## Na₃WO₃F₃ [No. 146]
r²SCAN with the gap of HSE06, with independent particles results
optical constant k of the film at 365 nm: 0.00
n_film(365 nm): 1.68

## Ni34Mn3O40 [I4/mmm]
r²SCAN+U with the gap of HSE06, with independent particles results
optical constant k of the film at 365 nm: 0.03
n_film(365 nm): 2.49